compound & space group & case & functional & median phonon MFP for thermal transport [nm] & median group velocity v$_g$ of the heat carriers [km s⁻¹] & thermal-conductivity-weighted median phonon lifetime [ps] \\
\hline
Y$_2$NiTiO$_6$ & No. 14 & at T = 600 K & r²SCAN+U & 20 & 3.5 & 4.3 \\